First-principles data

- Dy2Co7B3 (P6/mmm): r²SCAN (remark: 4f moments left out) d ln μ/d ln V of the magnetic moment μ 1.10, inverse volume compressibility 193 GPa
- Pd₅CrAs (P4/mmm): r²SCAN d ln μ/d ln V of the magnetic moment μ 0.44, inverse volume compressibility 160 GPa
- TiInNiS₃ (P2₁/m): r²SCAN d ln μ/d ln V of the magnetic moment μ 10.8, inverse volume compressibility 30.8 GPa
- CaInB₂O₆ (R3̄): r²SCAN d ln μ/d ln V of the magnetic moment μ 0.13, inverse volume compressibility 106 GPa